Boltzmann equation in r2SCAN run on La3BiO6 (C2/m), temperature: 300 finished: directionally averaged lattice thermal conductivity κL at 300 K from the r2SCAN phonon BTE = 2.00 W/m·K, lattice thermal conductivity along the least conductive direction at 300 K (r2SCAN) = 1.88 W/m·K, maximum-to-minimum directional phonon thermal conductivity ratio at 300 K from the r²SCAN functional = 1.13, mean phonon Γ/ω (r2SCAN, 300 K) = 4.7 %, fractional contribution of intermode tunnelling to κph at T = 300 K from the phonon Boltzmann equation in r2SCAN = 26.68 %
Boltzmann equation in r2SCAN run on Ag2CdSiTe4 (I-42m), temperature: 300 finished: directionally averaged lattice thermal conductivity κL at 300 K from the r2SCAN phonon BTE = 0.96 W/m·K, lowest principal lattice thermal conductivity at 300 K from the phonon Boltzmann equation with r2SCAN force constants = 0.87 W/m·K, lattice thermal conductivity anisotropy ratio κ_max/κ_min at 300 K (BTE, r2SCAN) = 1.15, mean fractional phonon linewidth at T = 300 K from r²SCAN Boltzmann transport calculations = 5.00 %, fractional contribution of intermode tunnelling to κph at T = 300 K from the phonon Boltzmann equation in r2SCAN = 9.83 %
Boltzmann equation in r2SCAN+rVV10 run on AgMg2GaSe4 (Pmn2_1), temperature: 300 finished: directionally averaged lattice thermal conductivity κL at 300 K from the r2SCAN phonon BTE = 1.83 W/m·K, lowest principal lattice thermal conductivity at 300 K from the phonon Boltzmann equation with r2SCAN force constants = 1.65 W/m·K, lattice thermal conductivity anisotropy ratio κ_max/κ_min at 300 K (BTE, r2SCAN) = 1.20, mean fractional phonon linewidth at T = 300 K from r²SCAN Boltzmann transport calculations = 2.04 %, fractional contribution of intermode tunnelling to κph at T = 300 K from the phonon Boltzmann equation in r2SCAN = 6.59 %
Boltzmann equation in r2SCAN run on Be2GeO4 (I-4), temperature: 300 finished: directionally averaged lattice thermal conductivity κL at 300 K from the r2SCAN phonon BTE = 56.54 W/m·K, lowest principal lattice thermal conductivity at 300 K from the phonon Boltzmann equation with r2SCAN force constants = 51.86 W/m·K, lattice thermal conductivity anisotropy ratio κ_max/κ_min at 300 K (BTE, r2SCAN) = 1.14, mean fractional phonon linewidth at T = 300 K from r²SCAN Boltzmann transport calculations = 0.40 %, fractional contribution of intermode tunnelling to κph at T = 300 K from the phonon Boltzmann equation in r2SCAN = 0.00 %
Boltzmann equation in r2SCAN run on Cu3GeO4 (P2/m), temperature: 300 (remark: without scattering by spins) finished: directionally averaged lattice thermal conductivity κL at 300 K from the r2SCAN phonon BTE = 12.17 W/m·K, lowest principal lattice thermal conductivity at 300 K from the phonon Boltzmann equation with r2SCAN force constants = 6.07 W/m·K, lattice thermal conductivity anisotropy ratio κ_max/κ_min at 300 K (BTE, r2SCAN) = 2.76
Boltzmann equation in r2SCAN run on NiCoS4 (P2_1/c), temperature: 300 (remark: without scattering by electrons or spins; metallic, and in good metals electrons carry most of the heat; the lattice part leaves out scattering by electrons, so may be too high) finished: directionally averaged lattice thermal conductivity κL at 300 K from the r2SCAN phonon BTE = 10.81 W/m·K, lowest principal lattice thermal conductivity at 300 K from the phonon Boltzmann equation with r2SCAN force constants = 10.08 W/m·K, lattice thermal conductivity anisotropy ratio κ_max/κ_min at 300 K (BTE, r2SCAN) = 1.18